DFT results

crystal; space group; functional; remark; result
Pb2PtO6; Pnnm, No. 58; r2SCAN meta-GGA; -; conventional cell volume (Z = 2) 232.0 Å³
TiRuSi; P-62m; r2SCAN meta-GGA; -; "conventional cell volume (Z = 3) 127.8 Å³; volume per atom 14.20 Å³"
C16H11NO2; P-1, No. 2; r2SCAN+rVV10; -; "conventional cell volume 574.2 Å³; number of formula units Z 2"
AuCu3-type LuPd3; -; rev-vdW-DF2; -; "conventional cell volume 66.62 Å³; number of atoms in the cell 4; volume per atom 16.66 Å³"
Zr3Nb3N4O6; Amm2; DFT (PBEsol); -; conventional cell volume (32 atoms) 428.2 Å³
CsPuCO5; P6_3/mmc, No. 194; MACE-MPA-0 (machine-learned potential); -; conventional cell volume (Z = 2) 291.9 Å³
Ga3SiCP2N; Pm; PET-OMat-S (machine-learned potential); -; "conventional cell volume 123.2 Å³; number of atoms in the cell 8"
Sr2MnO2F2; I4/mmm, No. 139; MACE-MPA-0 (machine-learned potential); "not the ground state; doubtful: it relaxed to a cell whose proportions differ from the given one's by over 8%"; conventional cell volume (14 atoms) 218.8 Å³
SrPdCu4; P-6m2; r2SCAN meta-GGA; -; conventional cell volume (6 atoms) 97.14 Å³
iron monoboride; Cmcm, No. 63; DFT (PBE); -; conventional cell volume (8 atoms) 64.16 Å³
NbRuCuAl; F-43m, No. 216; r2SCAN meta-GGA; -; "conventional cell volume 230.6 Å³; number of atoms in the cell 16"
lutetium scandate; Pnma, No. 62; SevenNet-0 (machine-learned potential); -; conventional cell volume (20 atoms) 242.2 Å³